Calculations on Pb2Hg2STe3 (space group P3m1) with HSE06 yield a unit cell volume of 300.6 Å³ and a number of formula units Z of 1.
With r2SCAN, we obtain for AlZnPSe (space group #160) a unit cell volume (hexagonal axes) of 257.9 Å³, a number of atoms in the cell of 12 and a volume per atom of 21.49 Å³.
Calculations on MnMg3O4 (space group #221) with r2SCAN+rVV10 yield a volume of the conventional unit cell (Z = 1) of 77.33 Å³.
With HSE06+D3, we obtain for SrGeSe2 (space group P21/c) a unit cell volume (16 atoms) of 414.7 Å³.